Simulation summary

Task: estimate the r²SCAN result for AlTiW2 in #131.
Answer: unit cell volume (8 atoms) 124.2 Å³ and volume per atom 15.52 Å³

Q: What does r²SCAN+rVV10 give for SrH4S3O12 in #2?
A: The unit cell volume is 465.6 Å³, the number of atoms in the cell is 40 and the volume per atom is 11.64 Å³.

Q: What does PBE0 give for KBO2 in #167?
A: The unit cell volume (hexagonal axes) is 1050 Å³ and the number of atoms in the cell is 72.

Task: estimate the r²SCAN result for Al8Zr3Hf in #156.
Answer: unit cell volume 209.4 Å³, number of formula units Z 1 and volume per atom 17.45 Å³

Q: What does GGA-PBEsol give for SnTi2CaO6 in #225?
A: The unit cell volume is 463.6 Å³ and the number of atoms in the cell is 40.

Q: What does r²SCAN give for Ba5Sr in Cm?
A: The unit cell volume is 783.4 Å³, the number of atoms in the cell is 12 and the volume per atom is 65.28 Å³.

Q: What does SCAN give for L21 GaNi2Zr?
A: The unit cell volume (16 atoms) is 220.1 Å³ and the volume per atom is 13.76 Å³.

Task: estimate the PBEsol+D3(BJ) result for Mg2AsN3 in #36.
Answer: unit cell volume (24 atoms) 283.0 Å³ and volume per atom 11.79 Å³

Q: What does GGA-PBEsol give for ZnPb3Se4 in #156?
A: The unit cell volume is 260.1 Å³ and the number of atoms in the cell is 8.

Task: estimate the r²SCAN+U result for GeMoO4 in #109.
Answer: unit cell volume 250.6 Å³ and number of atoms in the cell 24

Q: What does r²SCAN give for SnSrO2 in #7?
A: The unit cell volume (8 atoms) is 139.2 Å³.

Task: estimate the GGA-PBE result for Sn2Ni2Y in #11.
Answer: unit cell volume 195.6 Å³, number of formula units Z 2 and volume per atom 19.56 Å³

Q: What does GGA-PBEsol give for MnN in I4/m?
A: The unit cell volume is 165.4 Å³ and the number of atoms in the cell is 16.

Q: What does r²SCAN give for LiLaV2O7 in I-4m2?
A: The unit cell volume (Z = 2) is 258.0 Å³.

Q: What does LDA give for SrMg2P2 in P-3m1?
A: The unit cell volume (Z = 1) is 110.1 Å³.

Task: estimate the optB88-vdW result for LiAgHgSiSe3Te in P1.
Answer: unit cell volume 217.0 Å³ and number of atoms in the cell 8

Task: estimate the r²SCAN result for Zr22Y15N40 in #166.
Answer: unit cell volume (hexagonal axes, Z = 3) 3130 Å³

Task: estimate the r²SCAN+U result for V4CaO6 in #11.
Answer: unit cell volume (Z = 2) 230.3 Å³

Q: What does r²SCAN+rVV10 give for HgAgSbSe2S in #36?
A: The unit cell volume is 621.8 Å³ and the number of atoms in the cell is 24.

Q: What does r²SCAN give for HfSb in #198?
A: The unit cell volume (8 atoms) is 176.6 Å³.

Q: What does r²SCAN+rVV10 give for Au3NbTe4 in P-43m?
A: The unit cell volume is 239.0 Å³ and the number of atoms in the cell is 8.

Task: estimate the HSE result for Al2Co8MoW in #156 (remark: doubtful).
Answer: unit cell volume 153.6 Å³, number of formula units Z 1 and volume per atom 12.80 Å³

Task: estimate the r²SCAN result for Pd3H4 in #221.
Answer: unit cell volume (Z = 1) 61.53 Å³

Q: What does r²SCAN+D3(BJ) give for Al8Zr3La in #156?
A: The unit cell volume is 222.5 Å³ and the number of formula units Z is 1.

Task: estimate the rev-vdW-DF2 result for BiSbTe3 in #12.
Answer: unit cell volume 664.1 Å³ and number of atoms in the cell 20

Q: What does GFN1-xTB (tight binding) give for In2GaN3 in Cmc21?
A: The unit cell volume is 375.9 Å³ and the number of atoms in the cell is 24.

Task: estimate the r²SCAN result for Y4ScP5 in I4/m.
Answer: unit cell volume 443.0 Å³ and number of formula units Z 2

Q: What does r²SCAN give for CaNi4B in P6/mmm?
A: The unit cell volume (Z = 2) is 146.4 Å³ and the volume per atom is 12.20 Å³.

Q: What does GGA-PBEsol give for K3H2F in #71?
A: The unit cell volume is 247.2 Å³, the number of atoms in the cell is 12 and the volume per atom is 20.60 Å³.

Task: estimate the PBEsol+U result for SrCo2Ge2 in I4/mmm.
Answer: unit cell volume (Z = 2) 170.0 Å³

Q: What does PET-OMAD-S (machine-learned potential) give for W3Mo in #166?
A: The unit cell volume (hexagonal axes) is 187.5 Å³ and the number of formula units Z is 3.

Q: What does r²SCAN+U give for FeNiSr2O6 in #225?
A: The unit cell volume is 448.4 Å³ and the number of atoms in the cell is 40.